First-principles data

Task: estimate the HSE06 + SOC result for the AlGaAs (Al fraction 0.6875)/InGaP (In fraction 0.375) heterojunction, (001) orientation, at the in-plane lattice constant of GaAs.
Answer: conduction-band offset (In0.375Ga0.625P minus Al0.6875Ga0.3125As) -0.057 eV, valence-band offset (Al0.6875Ga0.3125As minus In0.375Ga0.625P) 0.054 eV, calculated E_g(Al0.6875Ga0.3125As) 1.954 eV and calculated E_g(In0.375Ga0.625P) 1.951 eV

Q: What does r2SCAN give for tetragonal Pd2Ca2Sr [P4/mbm]?
A: The Sr 4d contribution to N(E_F) in states per eV per Sr atom is 0.42, the Ca 3d contribution to N(E_F) in states per eV per Ca atom is 0.21 and the Pd 4d contribution to N(E_F) in states per eV per Pd atom is 0.060.

Q: What does r2SCAN give for hexagonal titanium monosulphide [P-6m2]?
A: The √⟨u_c²⟩ of Ti at 298 K is 0.054 angstrom, the u_rms,⊥c(Ti, 298 K) is 0.059 angstrom, the √⟨u_c²⟩ of S at 298 K is 0.060 angstrom and the u_rms,⊥c(S, 298 K) is 0.061 angstrom.

Task: estimate the r²SCAN+D3(BJ) result for rhombohedral SiNH6F [R3m].
Answer: lowest zone-center optical phonon frequency (negative if imaginary) -238.9 1/cm

Task: estimate the r²SCAN+rVV10 result for trigonal Bi2Mg2Sr [P-3m1].
Answer: G-modulus 26.3 GPa, E 64.1 GPa, Poisson's ratio 0.22, theoretical density 5.82 g/cc, bulk modulus 38.1 GPa and elastic anisotropy index Aᵁ 0.20

Task: estimate the r²SCAN+rVV10 result for Na2AgLuBr6 [P-31c] (no spin).
Answer: theoretical density 4.60 g/cc and E_coh 3.50 eV/atom

Q: What does r2SCAN give for Zr3PtAl3Ge2 [P-62m]?
A: The distance between the nearest platinum and aluminum atoms is 2.57 angstrom, the distance between the nearest aluminum and germanium atoms is 2.64 angstrom and the distance between the nearest zirconium and platinum atoms is 2.77 angstrom.

Q: What does r²SCAN + SOC give for NaMoO3(IO3) [P21]?
A: The valence-band spin-splitting energy is 0.00 meV and the conduction-band spin splitting is 110 meV.

Q: What does a dielectric-dependent hybrid + SOC give for β-Al0.5Ga1.5O3/β-Al1.5In0.25Ga0.25O3 on β-Al1.5In0.25Ga0.25O3(001)?
A: The conduction-band offset (β-Al1.5In0.25Ga0.25O3 minus β-Al0.5Ga1.5O3) is 0.464 eV, the calculated E_g(β-Al0.5Ga1.5O3) is 5.608 eV and the calculated E_g(β-Al1.5In0.25Ga0.25O3) is 6.341 eV.

Q: What does r2SCAN give for trigonal ZnHgMg4O6 [P-3m1]?
A: The onset energy of strong light absorption (abs. coeff. 10/μm) is 2.469 eV, the spectral reflectance at 589 nm is 16.94 %, the 589 nm refractive index is 2.364, the optical constant k at λ = 589 nm is 0.260, the 193 nm refractive index is 2.011 and the optical constant k at λ = 193 nm is 0.522.

Task: estimate the r²SCAN+rVV10 result for monoclinic lithium aluminum amide [P2_1/c].
Answer: band gap pressure coefficient 150 meV/GPa, calculated ∂E_g/∂(ln V) -2.43 eV, calculated dE_g^dir/d ln V -2.43 eV and bulk modulus 16.2 GPa

Task: estimate the r2SCAN result for orthorhombic yttrium monoaluminate [Cmcm].
Answer: C44 111 GPa, C55 89.8 GPa and C66 52.1 GPa

Task: estimate the r2SCAN result for hexagonal Al3Ti2Hf3 [P6_3/mcm].
Answer: plasma energy 2.14 eV, root mean square (RMS) electron velocity on the Fermi surface 1.94 ×10⁵ m/s, ρλ 21.9 ×10⁻¹⁶ Ω m², lowest Drude plasma frequency 2.04 eV, maximum Drude plasma frequency 2.31 eV and product of bulk resistivity and mean free path (ρ_0λ) along the optimal axis 18.2 ×10⁻¹⁶ Ω m²

Task: estimate the r²SCAN+rVV10 result for triclinic C10H6F4I2N2S [P-1].
Answer: distance between the nearest hydrogen and nitrogen atoms 1.03 angstrom, distance between the nearest carbon and hydrogen atoms 1.08 angstrom, distance between the nearest carbon and fluorine atoms 1.33 angstrom, nearest-neighbour C–C distance 1.35 angstrom, distance between the nearest carbon and nitrogen atoms 1.35 angstrom and distance between the nearest carbon and sulfur atoms 1.70 angstrom

Q: What does r2SCAN give for MnPt2Zn [P4/mmm]?
A: The Mn-site V_zz is -2.49 ×10²¹ V/m², the manganese electric field gradient (EFG) asymmetry parameter is 0.00, the magnitude of the Mn quadrupole coupling constant is 19.9 MHz, the highest NQR transition frequency for Mn is 5.96 MHz, the Zn-site V_zz is -1.14 ×10²¹ V/m² and the zinc electric field gradient (EFG) asymmetry parameter is 0.00.

Task: estimate the r²SCAN+rVV10 result for orthorhombic CuGdBaTe3 [Cmcm] (at 600 K).
Answer: median speed of heat-carrying phonons along the lowest-κ direction 1.4 km s⁻¹ and median τ of heat-carrying phonons along the direction of lowest κ 11 ps

Task: estimate the r2SCAN result for tetragonal ZnRu4Si3 [P4/mmm].
Answer: unscreened intraband plasma energy 6.27 eV, minimum unscreened plasma energy over polarizations 6.13 eV, lowest plasmon energy 1.67 eV, optical transparency window width ΔE above the plasmon 0.00 eV, absorptance averaged over the solar spectrum in the opaque limit 44 % and visible transmittance T_vis at a film thickness of 10 nm 41 %

Q: What does r2SCAN give for C15b Ni5Zr?
A: The plasma energy is 2.67 eV, the root mean square (RMS) electron velocity on the Fermi surface is 2.14 ×10⁵ m/s, the ρλ is 18.6 ×10⁻¹⁶ Ω m² and the current spin polarization is 17 %.

Task: estimate the r2SCAN result for rhombohedral NpLiNSe [R-3m].
Answer: volume 17.4 Å³ per atom

Q: What does r2SCAN give for orthorhombic Zn2NbZr3 [Cmmm]?
A: The Fermi-level density of states is 0.99 per eV per atom.

Task: estimate the r2SCAN result for orthorhombic InZnPdIr [Pmmm].
Answer: calculated energy gap 0.00 eV

Task: estimate the r²SCAN+rVV10 result for In (101)/ZnO (11−20) (wurtzite structure).
Answer: interlayer distance at the interface 2.12 angstrom

Task: estimate the r2SCAN result for tetragonal Ga3Au4Ba2Sb [P-4m2].
Answer: Ba 5d contribution to N(E_F) in states per eV per Ba atom 0.69, Au 5d contribution to N(E_F) in states per eV per Au atom 0.12, Ga 4s contribution to N(E_F) in states per eV per Ga atom 0.081, Ga 4p contribution to N(E_F) in states per eV per Ga atom 0.82, Sb 5s contribution to N(E_F) in states per eV per Sb atom 0.096 and Sb 5p contribution to N(E_F) in states per eV per Sb atom 0.33

Q: What does r²SCAN+D3(BJ) give for tetragonal oxygen [P4_2/mnm]?
A: The net magnetization is 1.00 μ_B/atom.

Task: estimate the r²SCAN+rVV10 result for R-3m B13C2 (0001) deposited on I4/mmm TiAl3 (101), lattice match 4.
Answer: interfacial work of separation 4.17 J/m^2, shortest interatomic distance across the interface 2.02 angstrom and work function difference (B13C2 minus TiAl3) 0.469 eV

Task: estimate the r²SCAN + SOC result for tetragonal NiSi3P4 [I-42m] (remark: The undoped crystal's own electrons and holes change the coefficient by 10 μV/K or more up to 10¹⁹ per cm³ at 600 K and up to 10²⁰ at 900 K, and the second set's often at heavier doping and lower temperature too. Those values hang on the gap, and on giving electrons and holes the same relaxation time. r2SCAN usually makes a gap too narrow. HSE06 gives these bands a gap of 0.90 eV).
Answer: 300 K conductivity-to-relaxation-time ratio (undoped) 0.00085 ×10¹⁸ per Ω m s, 600 K conductivity-to-relaxation-time ratio (undoped) 0.17 ×10¹⁸ per Ω m s and 900 K conductivity-to-relaxation-time ratio (undoped) 1.4 ×10¹⁸ per Ω m s

Task: estimate the r2SCAN result for Cs2SnBr2F2 [Pnma].
Answer: calculated energy gap 3.93 eV

Q: What does r2SCAN give for tetragonal GaLi5N4 [I-4m2]?
A: The formation energy per atom is -0.47 eV/atom.

Task: estimate the r2SCAN result for tetragonal RhCoW2 [P4/mmm].
Answer: Fermi-level density of states 0.45 per eV per atom

Q: What does r2SCAN give for orthorhombic In3Pr7O2 [Cmmm] (remark: 4f moments left out)?
A: The net magnetization is 0.00 μ_B/atom.

Q: What does r2SCAN give for monoclinic bismuth scandium oxide [P2_1/c]?
A: The Bi-site V_zz is -37.6 ×10²¹ V/m², the bismuth electric field gradient (EFG) asymmetry parameter is 0.90, the magnitude of the Bi quadrupole coupling constant is 384 MHz, the highest NQR transition frequency for Bi is 59.6 MHz, the Sc-site V_zz is -2.75 ×10²¹ V/m² and the scandium electric field gradient (EFG) asymmetry parameter is 0.58.

Q: What does PBEsol+DMFT at 600 K give for monoclinic copper metagermanate [P2_1/c]?
A: The smaller of the magnetic-ion shares of the valence and conduction band edge states in DMFT, taken as 0 when no gap exists or a wide band sets it is 48 %.